Compound & Symmetry & Functional & Cell volume (12 atoms) [Å³] \\
\hline
W$_{2}$ScC$_{3}$ & P6$_{3}$/mmc & DFT-r2SCAN & 129.8 \\